crystal; symmetry; case; functional; remark; charge state stable across the entire band gap [e]
3C-carborundum; F-43m, No. 216; pair made of substitutional boron on the silicon site and substitutional nitrogen on the carbon site; HSE06; shallow levels aren't counted; 0